## rhombohedral AlCrF6 (space group #148)
r2SCAN+U results
isochoric specific heat at 298 K: 0.790 J/(g K)

## tetragonal Co5Al4Sn (space group #123)
r2SCAN meta-GGA results
lowest optical phonon at the zone centre (negative if imaginary): 77.99 cm⁻¹

## monoclinic LaSn3S6 (space group #11)
r2SCAN+rVV10 results
mean Bader basin volume (La): 20.2 Å³
mean Bader basin volume (Sn): 18.3 Å³
mean Bader basin volume (S): 27.2 Å³

## CaGa4O7 (space group C2/c)
r2SCAN meta-GGA results
energy of a vacancy of O in a face: 3.21 eV

## orthorhombic KF·2H2O (space group #26), (110) surface plane, H termination above 2 O, from the bulk band edges
r2SCAN+rVV10 results
surface ionization energy: 6.63 eV

## monoclinic Sr3Mg2In4 (space group #12)
r2SCAN meta-GGA results
permittivity at 633 nm (ε1): -4.2
permittivity at 633 nm (ε2): 19

## orthorhombic Lu3AlO6 (space group #36)
r2SCAN meta-GGA results
rms displacement at 298 K (Lu, a): 0.061 Å
rms displacement at 298 K (Lu, b): 0.064 Å
rms displacement at 298 K (Lu, c): 0.061 Å
rms displacement at 298 K (Al, a): 0.068 Å
rms displacement at 298 K (Al, b): 0.062 Å
rms displacement at 298 K (Al, c): 0.056 Å

## trigonal LaGeSbO6 (space group #149)
r2SCAN meta-GGA results
mean phonon frequency (La): 119 cm-1
mean phonon frequency (Ge): 280 cm-1
mean phonon frequency (Sb): 246 cm-1
mean phonon frequency (O): 462 cm-1